Simulation summary

compound & space group & functional & maximum local magnetic moment [μ_B] & μ_0M_s [T] & magnitude of the spin polarisation of the Fermi-level density of states [%] & E(lowest non-FM order) − E(FM) [meV per magnetic atom] \\
\hline
LuCoGe & Pnma, No. 62 & DFT (r2SCAN) & 1.12 & 0.00 & 0.0 & -58 \\